When layered lithium cobalt oxide (R3̄m, #166) is calculated with mTASK, the computed offset ΔEg of the smallest direct gap above the bandgap from the mTASK meta-GGA is 0.04 eV.